Calculated properties

When Mg3PtAl3Ge2 (space group P-62m) is calculated with r2SCAN, the V_zz(Mg) is -0.92 ×10²¹ V/m², the asymmetry parameter of the electric field gradient at Mg is 0.10, the absolute value of the nuclear quadrupole coupling constant of magnesium is 4.45 MHz, the position of the highest-frequency peak in the magnesium NQR spectrum is 1.33 MHz, the V_zz(Al) is 1.36 ×10²¹ V/m² and the asymmetry parameter of the electric field gradient at Al is 0.72.
When GaNi2Sc4Ge4 (space group C2/m) is calculated with r2SCAN, the imaginary part of the dielectric constant due to interband transitions at 0.5 eV is 47, the imaginary part of the dielectric constant due to interband transitions at 0.75 eV is 26, the imaginary part of the dielectric constant due to interband transitions at 1 eV is 29, the imaginary part of the dielectric constant due to interband transitions at 1.25 eV is 29, the imaginary part of the dielectric constant due to interband transitions at 1.5 eV is 24 and the imaginary part of the dielectric constant due to interband transitions at 2 eV is 21.
We ran r2SCAN on Co3Fe4 (space group R-3m) and found that its absolute ratio of negative- to positive-Grüneisen mode contributions to thermal expansion at 300 K, calculated with r²SCAN is 0.00 %, its r2SCAN full-QHA average linear CTE at 300 K is 9.1 ppm/°C and its r2SCAN mismatch in average coefficient of linear thermal expansion at 300 K against a target of 21 × 10⁻⁶/K is 12.3 ppm/°C.
When Fe2Sc6Ge (space group Immm) is calculated with r2SCAN, the Sc 3d orbital occupancy per atom is 1.9, the mean energy of the filled scandium 3d states measured from the Fermi level is -1.43 eV, the Fe 3d orbital occupancy per atom is 6.9, the mean energy of the filled iron 3d states measured from the Fermi level is -2.24 eV, the Ge 4s orbital occupancy per atom is 1.5 and the mean energy of the filled germanium 4s states measured from the Fermi level is -8.78 eV.